Computed values

crystal & symmetry & functional & remark & self-trapping energy for holes [eV] \\
\hline
Sn3O4 & P21/c & r²SCAN+rVV10 & no self-trapped carrier was found & 0.00 \\